Simulation summary

CsRbNiO₂ (Cmcm) / DFT (LDA) / cell volume V (20 atoms): 450.2 Å³
cobalt monoboride (Pm3̄m) / DFT-PBEsol / cell volume V: 14.83 Å³ / number of formula units Z: 1
NiClBr (R3m) / DFT (LDA) / cell volume V (hexagonal axes, Z = 3): 178.8 Å³ / volume per atom: 19.87 Å³
Cd₃Mn₃Se₄Te₂ (P3m1) / r²SCAN+rVV10 (remark: not the ground state) / cell volume V: 346.5 Å³ / number of atoms in the cell: 12
SnTaS₂ (P6₃/mmc) / DFT (r2SCAN) / cell volume V: 336.6 Å³ / number of atoms in the cell: 16
ZnSi₂Bi₂ (P1) / r²SCAN+rVV10 / cell volume V (Z = 16): 1972 Å³
YZrIn (P6₃/mmc) / PET-OMat-S (machine-learned potential) / cell volume V: 152.5 Å³ / number of atoms in the cell: 6
barium tetrahydroaluminate (R3̄m) / DFT (r2SCAN) / cell volume V (hexagonal axes, Z = 3): 434.9 Å³
Ag₂CuSbTe₄ (I4̄) / DFT (r2SCAN) / cell volume V (16 atoms): 500.8 Å³ / volume per atom: 31.30 Å³
silver trifluoride (Pnma) / PET-MAD-S 1.6 (machine-learned potential) / cell volume V (Z = 4): 248.0 Å³
KLiO (I4/mmm) / DFT-PBEsol / cell volume V: 465.9 Å³ / number of atoms in the cell: 24
Ca₄GeSe₅ (P2₁/m) / r²SCAN+rVV10 / cell volume V (Z = 2): 506.6 Å³
Ag4Al3 (I4/mmm) / BLYP / cell volume V: 255.5 Å³ / number of formula units Z: 2 / volume per atom: 18.25 Å³
GaSn2Bi (I-42d) / r²SCAN+rVV10 / cell volume V (Z = 4): 534.1 Å³
ZrCuAl (P6₃/mmc) / vdW-DF3-opt1 / cell volume V (6 atoms): 99.03 Å³
Mg₂CdZnTe₄ (Pmm2) / PET-MAD-S 1.6 (machine-learned potential) / cell volume V: 261.2 Å³ / number of formula units Z: 1
Ga₅AsSb₄ (I4̄) / hybrid DFT (HSE06) / cell volume V: 551.6 Å³ / number of formula units Z: 2 / volume per atom: 27.58 Å³
MgPd₂Al₂ (P4/mbm) / DFT (r2SCAN) / cell volume V: 157.2 Å³ / number of formula units Z: 2
Cu3ScO3 (P-1) / r²SCAN+rVV10 / cell volume V (70 atoms): 892.5 Å³ / volume per atom: 12.75 Å³
RuPt (Pm3̄m) / r²SCAN+SOC / cell volume V (Z = 1): 29.56 Å³ / volume per atom: 14.78 Å³
ZrIrAs (P42/mmc) / DFT-PBEsol / cell volume V (Z = 2): 115.5 Å³
B₃Al₂As₅ (C2) / MACE-MPA-0 (machine-learned potential) / cell volume V (Z = 2): 346.6 Å³ / volume per atom: 17.33 Å³
cerium pentaphosphate (Pmna) / r²SCAN+U / cell volume V: 1062 Å³ / number of formula units Z: 4 / volume per atom: 13.28 Å³
HfZr₂TiSe₈ (P4̄2m) / DFT-PBE / cell volume V: 283.3 Å³ / number of atoms in the cell: 12
GdPt₃ (Pm3̄m) / DFT-PBE / cell volume V (Z = 1): 71.24 Å³
Mo₃Pt₅ (P4/mmm) / optB88-vdW / cell volume V: 124.5 Å³ / number of atoms in the cell: 8
GdCuGa₂ (Cmcm) / BEEF-vdW / cell volume V: 301.4 Å³ / number of atoms in the cell: 16 / volume per atom: 18.84 Å³
CdHg2Te3 (P3m1) / DFT-PBE / cell volume V (Z = 1): 220.2 Å³ / volume per atom: 36.69 Å³
In₃GaAsPSb₂ (Cm) / DFT (LDA) / cell volume V: 452.7 Å³ / number of atoms in the cell: 16
Ni4Pd2Pt (Cmmm) / DFT (r2SCAN) / cell volume V: 179.5 Å³ / number of formula units Z: 2
CsTiICl₂ (P4/mmm) / DFT-PBEsol / cell volume V (5 atoms): 146.1 Å³ / volume per atom: 29.22 Å³
BaCe₂O₄ (Pnma) / r²SCAN+U / cell volume V (28 atoms): 489.2 Å³ / volume per atom: 17.47 Å³